1. ScHf2Ge4VSe12 [C2, no. 5]: r2SCAN+rVV10 unit cell volume (Z = 2) 978.0 Å³
2. Au4LaBa [I-4m2, no. 119]: PBEsol unit cell volume (Z = 2) 310.7 Å³
3. Sc2Pr2SrO7 [P21, no. 4]: r2SCAN+rVV10 unit cell volume (Z = 2) 335.5 Å³
4. In6P5As [P-4m2, no. 115]: SCAN+rVV10 unit cell volume (12 atoms) 309.7 Å³